First-principles data

When Bi2Se2S (space group #166) is calculated with r2SCAN + SOC (remark: The undoped crystal's own electrons and holes change the coefficient by 10 μV/K or more up to 10¹⁸ per cm³ at 300 K, up to 10¹⁹ at 600 K and up to 10²⁰ at 900 K, and the second set's often at heavier doping and lower temperature too. Those values, of which some even have their sign reversed, hang on the gap, and on giving electrons and holes the same relaxation time. r2SCAN usually makes a gap too narrow. HSE06 gives these bands a gap of 0.13 eV), the intrinsic a-axis conductivity normalised by the relaxation time τ at 600 K is 0.97 ×10¹⁸ per Ω m s, the intrinsic a-axis conductivity normalised by the relaxation time τ at 900 K is 2.7 ×10¹⁸ per Ω m s, the intrinsic σ/τ along c at 600 K is 0.34 ×10¹⁸ per Ω m s and the intrinsic σ/τ along c at 900 K is 0.80 ×10¹⁸ per Ω m s.

When HfS3 (space group Cmcm) is calculated with r2SCAN + SOC (remark: The undoped crystal's own electrons and holes change the coefficient by 10 μV/K or more up to 10¹⁸ per cm³ at 900 K, and the second set's often at heavier doping and lower temperature too. Those values hang on the gap, and on giving electrons and holes the same relaxation time. r2SCAN usually makes a gap too narrow. HSE06 gives these bands a gap of 1.79 eV), the intrinsic a-axis conductivity normalised by the relaxation time τ at 600 K is 2.3e-05 ×10¹⁸ per Ω m s, the intrinsic a-axis conductivity normalised by the relaxation time τ at 900 K is 0.0031 ×10¹⁸ per Ω m s, the ratio of b-axis electrical conductivity to relaxation time at 600 K without doping is 3.9e-06 ×10¹⁸ per Ω m s, the ratio of b-axis electrical conductivity to relaxation time at 900 K without doping is 0.00032 ×10¹⁸ per Ω m s, the intrinsic σ/τ along c at 600 K is 7.3e-05 ×10¹⁸ per Ω m s and the intrinsic σ/τ along c at 900 K is 0.0083 ×10¹⁸ per Ω m s.

When CdTe (space group P6422) is calculated with r2SCAN + SOC (remark: The undoped crystal's own electrons and holes change the coefficient by 10 μV/K or more up to 10¹⁹ per cm³ at 900 K, and the second set's often at heavier doping and lower temperature too. Those values hang on the gap, and on giving electrons and holes the same relaxation time. r2SCAN usually makes a gap too narrow. HSE06 gives these bands a gap of 0.81 eV), the ratio of electrical conductivity to relaxation time at 600 K without doping is 0.014 ×10¹⁸ per Ω m s and the ratio of electrical conductivity to relaxation time at 900 K without doping is 0.16 ×10¹⁸ per Ω m s.

When AgCd2AlO4 (space group #121) is calculated with r2SCAN + SOC (remark: The undoped crystal's own electrons and holes change the coefficient by 10 μV/K or more up to 10¹⁸ per cm³ at 300 K, up to 10²⁰ at 600 K and up to 10²⁰ at 900 K, and the second set's often at heavier doping and lower temperature too. Those values, of which some even have their sign reversed, hang on the gap, and on giving electrons and holes the same relaxation time. r2SCAN usually makes a gap too narrow. HSE06 gives these bands a gap of 1.34 eV), the intrinsic a-axis conductivity normalised by the relaxation time τ at 300 K is 0.033 ×10¹⁸ per Ω m s, the intrinsic a-axis conductivity normalised by the relaxation time τ at 600 K is 0.90 ×10¹⁸ per Ω m s, the intrinsic a-axis conductivity normalised by the relaxation time τ at 900 K is 3.0 ×10¹⁸ per Ω m s, the intrinsic σ/τ along c at 300 K is 0.032 ×10¹⁸ per Ω m s, the intrinsic σ/τ along c at 600 K is 0.85 ×10¹⁸ per Ω m s and the intrinsic σ/τ along c at 900 K is 2.8 ×10¹⁸ per Ω m s.

We ran HSE06 + SOC on W2MoSe4S2 (space group #156) and found that its intrinsic a-axis conductivity normalised by the relaxation time τ at 600 K is 0.0022 ×10¹⁸ per Ω m s and its intrinsic a-axis conductivity normalised by the relaxation time τ at 900 K is 0.051 ×10¹⁸ per Ω m s.

When Cu2SiSe3 (space group #36) is calculated with r2SCAN + SOC (remark: The undoped crystal's own electrons and holes change the coefficient by 10 μV/K or more up to 10¹⁸ per cm³ at 900 K, and the second set's often at heavier doping and lower temperature too. Those values hang on the gap, and on giving electrons and holes the same relaxation time. r2SCAN usually makes a gap too narrow. HSE06 gives these bands a gap of 1.68 eV), the ratio of electrical conductivity to relaxation time at 600 K without doping is 0.00081 ×10¹⁸ per Ω m s and the ratio of electrical conductivity to relaxation time at 900 K without doping is 0.031 ×10¹⁸ per Ω m s.

We ran r2SCAN + SOC on stannite Cu2HgSnSe4 (space group I-42m) (remark: The undoped crystal's own electrons and holes change the coefficient by 10 μV/K or more up to 10¹⁹ per cm³ at 300 K, up to 10²⁰ at 600 K and up to 10²⁰ at 900 K, and the second set's often at heavier doping and lower temperature too. Those values, of which some even have their sign reversed, hang on the gap, and on giving electrons and holes the same relaxation time. r2SCAN can close a real gap) and found that its ratio of electrical conductivity to relaxation time at 300 K without doping is 0.85 ×10¹⁸ per Ω m s, its ratio of electrical conductivity to relaxation time at 600 K without doping is 2.7 ×10¹⁸ per Ω m s and its ratio of electrical conductivity to relaxation time at 900 K without doping is 5.9 ×10¹⁸ per Ω m s.

We ran r2SCAN + SOC on Rb6AlSb3 (space group #11) (remark: The undoped crystal's own electrons and holes change the coefficient by 10 μV/K or more up to 10¹⁸ per cm³ at 600 K and up to 10¹⁹ at 900 K, and the second set's often at heavier doping and lower temperature too. Those values, of which some even have their sign reversed, hang on the gap, and on giving electrons and holes the same relaxation time. r2SCAN usually makes a gap too narrow. HSE06 gives these bands a gap of 0.89 eV) and found that its ratio of electrical conductivity to relaxation time at 600 K without doping is 0.0035 ×10¹⁸ per Ω m s and its ratio of electrical conductivity to relaxation time at 900 K without doping is 0.065 ×10¹⁸ per Ω m s.

We ran HSE06 + SOC on CaSnSeS (space group #25) and found that its intrinsic σ/τ along c at 300 K is 0.079 ×10¹⁸ per Ω m s, its intrinsic σ/τ along c at 600 K is 0.66 ×10¹⁸ per Ω m s and its intrinsic σ/τ along c at 900 K is 1.7 ×10¹⁸ per Ω m s.

When LuBiO4 (space group P21/c) is calculated with r2SCAN + SOC (remark: The undoped crystal's own electrons and holes change the coefficient by 10 μV/K or more up to 10¹⁹ per cm³ at 900 K, and the second set's often at heavier doping and lower temperature too. Those values, of which some even have their sign reversed, hang on the gap, and on giving electrons and holes the same relaxation time. r2SCAN usually makes a gap too narrow. HSE06 gives these bands a gap of 2.15 eV; The holes are so heavy that they may hop rather than move in bands, which the calculation assumes), the largest principal value of the undoped σ/τ tensor at 900 K is 0.017 ×10¹⁸ per Ω m s, the intrinsic conductivity per relaxation time σ/τ at 900 K along the second most conductive axis is 0.014 ×10¹⁸ per Ω m s and the undoped electrical conductivity normalised by relaxation time τ (third principal axis, 900 K) is 0.014 ×10¹⁸ per Ω m s.

We ran HSE06 + SOC on MgGe2Se3 (space group #71) and found that its intrinsic a-axis conductivity normalised by the relaxation time τ at 600 K is 0.00065 ×10¹⁸ per Ω m s, its intrinsic a-axis conductivity normalised by the relaxation time τ at 900 K is 0.028 ×10¹⁸ per Ω m s, its ratio of b-axis electrical conductivity to relaxation time at 600 K without doping is 0.0042 ×10¹⁸ per Ω m s, its ratio of b-axis electrical conductivity to relaxation time at 900 K without doping is 0.14 ×10¹⁸ per Ω m s, its intrinsic σ/τ along c at 600 K is 0.00059 ×10¹⁸ per Ω m s and its intrinsic σ/τ along c at 900 K is 0.023 ×10¹⁸ per Ω m s.

We ran r2SCAN + SOC on MgSc2HfN4 (space group #10) (remark: The undoped crystal's own electrons and holes change the coefficient by 10 μV/K or more up to 10¹⁸ per cm³ at 300 K, up to 10²⁰ at 600 K and up to 10²⁰ at 900 K, and the second set's often at heavier doping and lower temperature too. Those values, of which some even have their sign reversed, hang on the gap, and on giving electrons and holes the same relaxation time. r2SCAN usually makes a gap too narrow. HSE06 gives these bands a gap of 0.72 eV) and found that its ratio of electrical conductivity to relaxation time at 300 K without doping is 0.092 ×10¹⁸ per Ω m s, its ratio of electrical conductivity to relaxation time at 600 K without doping is 1.2 ×10¹⁸ per Ω m s and its ratio of electrical conductivity to relaxation time at 900 K without doping is 3.6 ×10¹⁸ per Ω m s.

When Zn2TeSe (space group #160) is calculated with HSE06 + SOC, the ratio of electrical conductivity to relaxation time at 600 K without doping is 1.2e-05 ×10¹⁸ per Ω m s and the ratio of electrical conductivity to relaxation time at 900 K without doping is 0.0014 ×10¹⁸ per Ω m s.

We ran r2SCAN + SOC on CoP3 (space group Im-3) (remark: The undoped crystal's own electrons and holes change the coefficient by 10 μV/K or more up to 10¹⁹ per cm³ at 300 K, up to 10¹⁹ at 600 K and up to 10²⁰ at 900 K, and the second set's often at heavier doping and lower temperature too. Those values hang on the overlap, and on giving electrons and holes the same relaxation time. r2SCAN can close a real gap. HSE06 gives these bands a gap of 0.17 eV) and found that its ratio of electrical conductivity to relaxation time at 300 K without doping is 2.9 ×10¹⁸ per Ω m s, its ratio of electrical conductivity to relaxation time at 600 K without doping is 5.7 ×10¹⁸ per Ω m s and its ratio of electrical conductivity to relaxation time at 900 K without doping is 8.9 ×10¹⁸ per Ω m s.

When NaAuTe (space group #194) is calculated with r2SCAN + SOC (remark: The undoped crystal's own electrons and holes change the coefficient by 10 μV/K or more up to 10²⁰ per cm³ at 300 K, up to 10²⁰ at 600 K and up to 10²⁰ at 900 K, and the second set's often at heavier doping and lower temperature too. Those values, of which some even have their sign reversed, hang on the overlap, and on giving electrons and holes the same relaxation time. r2SCAN can close a real gap), the intrinsic a-axis conductivity normalised by the relaxation time τ at 300 K is 13 ×10¹⁸ per Ω m s, the intrinsic a-axis conductivity normalised by the relaxation time τ at 600 K is 19 ×10¹⁸ per Ω m s, the intrinsic a-axis conductivity normalised by the relaxation time τ at 900 K is 26 ×10¹⁸ per Ω m s, the intrinsic σ/τ along c at 300 K is 0.54 ×10¹⁸ per Ω m s, the intrinsic σ/τ along c at 600 K is 0.71 ×10¹⁸ per Ω m s and the intrinsic σ/τ along c at 900 K is 0.84 ×10¹⁸ per Ω m s.

We ran r2SCAN + SOC on CrB-type SrSi (remark: The undoped crystal's own electrons and holes change the coefficient by 10 μV/K or more up to 10²¹ per cm³ at 300 K, up to 10²¹ at 600 K and up to 10²¹ at 900 K, and the second set's often at heavier doping and lower temperature too. Those values, of which some even have their sign reversed, hang on the overlap, and on giving electrons and holes the same relaxation time. r2SCAN can close a real gap) and found that its intrinsic σ/τ along c at 300 K is 180 ×10¹⁸ per Ω m s, its intrinsic σ/τ along c at 600 K is 180 ×10¹⁸ per Ω m s and its intrinsic σ/τ along c at 900 K is 190 ×10¹⁸ per Ω m s.

When Ba2PdH4 (space group #62) is calculated with r2SCAN + SOC, the intrinsic a-axis conductivity normalised by the relaxation time τ at 900 K is 0.00023 ×10¹⁸ per Ω m s, the ratio of b-axis electrical conductivity to relaxation time at 900 K without doping is 0.00010 ×10¹⁸ per Ω m s and the intrinsic σ/τ along c at 900 K is 0.00014 ×10¹⁸ per Ω m s.

When CrN2 (space group #187) is calculated with HSE06 + SOC, the intrinsic a-axis conductivity normalised by the relaxation time τ at 300 K is 0.00020 ×10¹⁸ per Ω m s, the intrinsic a-axis conductivity normalised by the relaxation time τ at 600 K is 0.053 ×10¹⁸ per Ω m s, the intrinsic a-axis conductivity normalised by the relaxation time τ at 900 K is 0.46 ×10¹⁸ per Ω m s, the intrinsic σ/τ along c at 300 K is 0.00015 ×10¹⁸ per Ω m s, the intrinsic σ/τ along c at 600 K is 0.040 ×10¹⁸ per Ω m s and the intrinsic σ/τ along c at 900 K is 0.34 ×10¹⁸ per Ω m s.

We ran r2SCAN + SOC on La2Ti2O5Se2 (space group C2/m) (remark: The undoped crystal's own electrons and holes change the coefficient by 10 μV/K or more up to 10¹⁸ per cm³ at 900 K, and the second set's often at heavier doping and lower temperature too. Those values hang on the gap, and on giving electrons and holes the same relaxation time. r2SCAN usually makes a gap too narrow. HSE06 gives these bands a gap of 1.50 eV) and found that its largest principal value of the undoped σ/τ tensor at 600 K is 0.0036 ×10¹⁸ per Ω m s, its largest principal value of the undoped σ/τ tensor at 900 K is 0.078 ×10¹⁸ per Ω m s, its intrinsic conductivity per relaxation time σ/τ at 600 K along the second most conductive axis is 0.0032 ×10¹⁸ per Ω m s, its intrinsic conductivity per relaxation time σ/τ at 900 K along the second most conductive axis is 0.071 ×10¹⁸ per Ω m s, its undoped electrical conductivity normalised by relaxation time τ (third principal axis, 600 K) is 3.4e-05 ×10¹⁸ per Ω m s and its undoped electrical conductivity normalised by relaxation time τ (third principal axis, 900 K) is 0.0010 ×10¹⁸ per Ω m s.

When NaZnAs (space group #129) is calculated with r2SCAN + SOC (remark: The undoped crystal's own electrons and holes change the coefficient by 10 μV/K or more up to 10¹⁸ per cm³ at 900 K, and the second set's often at heavier doping and lower temperature too. Those values hang on the gap, and on giving electrons and holes the same relaxation time. r2SCAN usually makes a gap too narrow), the intrinsic a-axis conductivity normalised by the relaxation time τ at 600 K is 0.0025 ×10¹⁸ per Ω m s, the intrinsic a-axis conductivity normalised by the relaxation time τ at 900 K is 0.083 ×10¹⁸ per Ω m s, the intrinsic σ/τ along c at 600 K is 0.00016 ×10¹⁸ per Ω m s and the intrinsic σ/τ along c at 900 K is 0.0056 ×10¹⁸ per Ω m s.

When Sb2TeSe2 (space group R-3m) is calculated with r2SCAN + SOC (remark: The undoped crystal's own electrons and holes change the coefficient by 10 μV/K or more up to 10¹⁹ per cm³ at 600 K and up to 10²⁰ at 900 K, and the second set's often at heavier doping and lower temperature too. Those values, of which some even have their sign reversed, hang on the gap, and on giving electrons and holes the same relaxation time. r2SCAN usually makes a gap too narrow. HSE06 gives these bands a gap of 0.50 eV), the ratio of electrical conductivity to relaxation time at 300 K without doping is 0.0011 ×10¹⁸ per Ω m s and the ratio of electrical conductivity to relaxation time at 900 K without doping is 1.2 ×10¹⁸ per Ω m s.

We ran HSE06 + SOC on KLi2As (space group #59) and found that its intrinsic a-axis conductivity normalised by the relaxation time τ at 900 K is 0.0015 ×10¹⁸ per Ω m s, its ratio of b-axis electrical conductivity to relaxation time at 900 K without doping is 0.0013 ×10¹⁸ per Ω m s and its intrinsic σ/τ along c at 900 K is 0.00097 ×10¹⁸ per Ω m s.

We ran HSE06 + SOC on MgCdTeSe (space group R3m) and found that its intrinsic a-axis conductivity normalised by the relaxation time τ at 900 K is 0.00032 ×10¹⁸ per Ω m s and its intrinsic σ/τ along c at 900 K is 0.00022 ×10¹⁸ per Ω m s.

We ran r2SCAN + SOC on wurtz-stannite Cu2CdSiSe4 (remark: The undoped crystal's own electrons and holes change the coefficient by 10 μV/K or more up to 10¹⁸ per cm³ at 900 K, and the second set's often at heavier doping and lower temperature too. Those values hang on the gap, and on giving electrons and holes the same relaxation time. r2SCAN usually makes a gap too narrow. HSE06 gives these bands a gap of 1.53 eV) and found that its ratio of electrical conductivity to relaxation time at 600 K without doping is 0.0021 ×10¹⁸ per Ω m s and its ratio of electrical conductivity to relaxation time at 900 K without doping is 0.052 ×10¹⁸ per Ω m s.

We ran r2SCAN + SOC on CdSiAsP (space group Cc) and found that its ratio of electrical conductivity to relaxation time at 900 K without doping is 0.00063 ×10¹⁸ per Ω m s.

When Hf2TiPt4Sb4 (space group #121) is calculated with r2SCAN + SOC (remark: The undoped crystal's own electrons and holes change the coefficient by 10 μV/K or more up to 10¹⁸ per cm³ at 900 K, and the second set's often at heavier doping and lower temperature too. Those values hang on the gap, and on giving electrons and holes the same relaxation time. HSE06 gives these bands a gap of 1.19 eV), the intrinsic a-axis conductivity normalised by the relaxation time τ at 600 K is 0.00097 ×10¹⁸ per Ω m s, the intrinsic a-axis conductivity normalised by the relaxation time τ at 900 K is 0.038 ×10¹⁸ per Ω m s, the intrinsic σ/τ along c at 600 K is 0.00032 ×10¹⁸ per Ω m s and the intrinsic σ/τ along c at 900 K is 0.014 ×10¹⁸ per Ω m s.

When Ag2SiTe2Se (space group #36) is calculated with HSE06 + SOC, the ratio of electrical conductivity to relaxation time at 600 K without doping is 0.00016 ×10¹⁸ per Ω m s and the ratio of electrical conductivity to relaxation time at 900 K without doping is 0.0078 ×10¹⁸ per Ω m s.

We ran r2SCAN + SOC on BaYAgTe3 (space group #63) (remark: The undoped crystal's own electrons and holes change the coefficient by 10 μV/K or more up to 10¹⁸ per cm³ at 900 K, and the second set's often at heavier doping and lower temperature too. Those values hang on the gap, and on giving electrons and holes the same relaxation time. r2SCAN usually makes a gap too narrow. HSE06 gives these bands a gap of 1.09 eV) and found that its ratio of electrical conductivity to relaxation time at 600 K without doping is 0.0011 ×10¹⁸ per Ω m s and its ratio of electrical conductivity to relaxation time at 900 K without doping is 0.030 ×10¹⁸ per Ω m s.

When Sn2Sb2Te4S (space group #164) is calculated with r2SCAN + SOC (remark: The undoped crystal's own electrons and holes change the coefficient by 10 μV/K or more up to 10¹⁸ per cm³ at 300 K, up to 10¹⁹ at 600 K and up to 10²⁰ at 900 K, and the second set's often at heavier doping and lower temperature too. Those values hang on the gap, and on giving electrons and holes the same relaxation time. r2SCAN usually makes a gap too narrow. HSE06 gives these bands a gap of 0.11 eV), the ratio of electrical conductivity to relaxation time at 600 K without doping is 0.89 ×10¹⁸ per Ω m s.

When Sr2AuSb (space group #225) is calculated with r2SCAN + SOC (remark: The undoped crystal's own electrons and holes change the coefficient by 10 μV/K or more up to 10¹⁸ per cm³ at 600 K and up to 10¹⁹ at 900 K, and the second set's often at heavier doping and lower temperature too. Those values hang on the gap, and on giving electrons and holes the same relaxation time. r2SCAN usually makes a gap too narrow. HSE06 gives these bands a gap of 0.70 eV), the ratio of electrical conductivity to relaxation time at 600 K without doping is 0.024 ×10¹⁸ per Ω m s and the ratio of electrical conductivity to relaxation time at 900 K without doping is 0.45 ×10¹⁸ per Ω m s.

When ThRh2B2C (space group #139) is calculated with r2SCAN + SOC (remark: The undoped crystal's own electrons and holes change the coefficient by 10 μV/K or more up to 10²¹ per cm³ at 300 K, up to 10²¹ at 600 K and up to 10²¹ at 900 K, and the second set's often at heavier doping and lower temperature too. Those values, of which some even have their sign reversed, hang on the overlap, and on giving electrons and holes the same relaxation time. r2SCAN can close a real gap), the ratio of electrical conductivity to relaxation time at 300 K without doping is 380 ×10¹⁸ per Ω m s, the ratio of electrical conductivity to relaxation time at 600 K without doping is 380 ×10¹⁸ per Ω m s and the ratio of electrical conductivity to relaxation time at 900 K without doping is 390 ×10¹⁸ per Ω m s.

When TiSb2 (space group #140) is calculated with r2SCAN + SOC (remark: The undoped crystal's own electrons and holes change the coefficient by 10 μV/K or more up to 10²¹ per cm³ at 300 K, up to 10²¹ at 600 K and up to 10²¹ at 900 K, and the second set's often at heavier doping and lower temperature too. Those values, of which some even have their sign reversed, hang on the overlap, and on giving electrons and holes the same relaxation time. HSE06 gives these bands no gap), the ratio of electrical conductivity to relaxation time at 300 K without doping is 48 ×10¹⁸ per Ω m s, the ratio of electrical conductivity to relaxation time at 600 K without doping is 52 ×10¹⁸ per Ω m s and the ratio of electrical conductivity to relaxation time at 900 K without doping is 62 ×10¹⁸ per Ω m s.